Calculated properties

BSE on r2SCAN run on orthorhombic BaY₂ZnO₅ (space group Pnma) finished: linear dichroism of the O K edge = 0.85 Mb, depth of the O K edge's first peak under the conduction band by the Bethe-Salpeter equation = 0.7 eV